Calculated properties

- Ag2BiSnO6 in C2: r2SCAN maximum on-site magnetic moment 0.30 μ_B, magnetisation μ0M 0.00 T, min(E_non-FM) − EFM -26 meV per magnetic atom
- Rb3Sc2UTe6 in C2/m: r2SCAN+rVV10 n-type DOS effective mass 0.96 m_e, effective DOS Nc (T = 300 K) 2.4e+19 cm^-3, spacing of the two lowest conduction bands in the spin channel of the CBM 0.10 eV, energy distance to the bottom of the conduction band of opposite spin 0.13 eV, mh 4.3 m_e, hole DOS mass mdh 4.3 m_e